{"formula": "InHCl2", "sg": "R-3m", "xc": "DFT (PBEsol)", "volume of the conventional unit cell (hexagonal axes, Z = 3) [Å³]": 373.7}
{"formula": "Sn2TeSe6", "sg": "C2/m", "xc": "DFT (LDA)", "unit cell volume [Å³]": 458.2, "number of formula units Z": 2}
{"formula": "CoIr2Zr", "sg": "C2/m", "xc": "r2SCAN+rVV10", "unit-cell volume (Z = 2) [Å³]": 115.8}
{"formula": "MnYTe3", "sg": "C2/m", "xc": "r2SCAN+rVV10", "volume of the conventional unit cell (40 atoms) [Å³]": 1129}
{"formula": "NbHfO4", "sg": "P-4m2", "xc": "PET-OMat-S (machine-learned potential)", "unit cell volume [Å³]": 66.74, "number of atoms in the cell": 6}
{"formula": "B20 manganese monosilicide", "sg": "P2_13", "xc": "DFT (r2SCAN)", "volume of the conventional unit cell (8 atoms) [Å³]": 94.56}
{"formula": "In2La6BCl", "sg": "Fm-3m", "xc": "HSEsol", "unit cell volume (40 atoms) [Å³]": 1253}
{"formula": "CuSiAsS", "sg": "R3m", "xc": "DFT (r2SCAN)", "unit cell volume (hexagonal axes) [Å³]": 228.2, "number of atoms in the cell": 12}
{"formula": "boron nitride (BN)", "sg": "F-43m", "xc": "vdW-DF2", "volume of the unit cell (Z = 4) [Å³]": 48.96}
{"formula": "Ga7SbAs8", "sg": "Pm", "xc": "DFT (PBEsol)", "unit cell volume [Å³]": 380.9, "number of formula units Z": 1}
{"formula": "RbLiPtF6", "sg": "P312", "xc": "hybrid DFT (HSE06)", "volume of the conventional unit cell (Z = 1) [Å³]": 152.0}
{"formula": "Zn2CuRu", "sg": "Fm-3m", "xc": "r2SCAN+SOC", "unit cell volume [Å³]": 205.9, "number of atoms in the cell": 16, "volume per atom [Å³]": 12.87}
{"formula": "Fe2Y4Cd3", "sg": "P2/m", "xc": "MACE-MPA-0 (machine-learned potential)", "unit cell volume [Å³]": 213.9, "number of formula units Z": 1, "volume per atom [Å³]": 23.77}
{"formula": "NaCaLuF6", "sg": "P3", "xc": "DFT (r2SCAN)", "unit-cell volume [Å³]": 106.4, "number of formula units Z": 1}
{"formula": "NbTi5C3", "sg": "P31m", "xc": "r2SCAN+D3(BJ)+SOC", "volume of the conventional unit cell (9 atoms) [Å³]": 117.9}
{"formula": "anatase TiO2", "sg": "I41/amd", "xc": "PET-OMat-S+D3(BJ) (machine-learned potential)", "cell volume V [Å³]": 137.9, "number of formula units Z": 4}
{"formula": "Mg2Ca", "sg": "P6_3/mmc", "xc": "SevenNet-0 (machine-learned potential)", "unit cell volume [Å³]": 340.6, "number of formula units Z": 4}
{"formula": "Ta2Y3N6", "sg": "I4/mmm", "xc": "DFT (r2SCAN)", "unit cell volume [Å³]": 302.1, "number of atoms in the cell": 22, "volume per atom [Å³]": 13.73}
{"formula": "CdAgMg", "sg": "I4mm", "xc": "DFT (PBEsol)", "conventional cell volume (6 atoms) [Å³]": 111.1}
{"formula": "Al2Ga4PAs5", "sg": "Pmm2", "xc": "AM05", "unit cell volume (12 atoms) [Å³]": 268.8}
{"formula": "NiZrGe", "sg": "P6_3mc", "xc": "r2SCAN+rVV10", "volume of the conventional unit cell (6 atoms) [Å³]": 94.35}
{"formula": "Sb3O4I", "sg": "P4/mmm", "xc": "OFR2", "cell volume V (8 atoms) [Å³]": 138.7}
{"formula": "C12H10N2O5Pb", "sg": "Cc", "xc": "r2SCAN+rVV10", "conventional cell volume (120 atoms) [Å³]": 1274}
{"formula": "Sn3STe2", "sg": "P-3m1", "xc": "SevenNet-0 (machine-learned potential)", "unit cell volume (Z = 1) [Å³]": 180.0}